When scheelite-type NaDyW2O8 (space group No. 82) is calculated with DFT-HSE06, the unit cell volume (24 atoms) is 305.3 Å³.